Simulation summary

[DFT (r2SCAN)] GaPtIrMn in No. 119: largest magnetic moment from the spin density integrated over an atomic sphere = 3.86 μ_B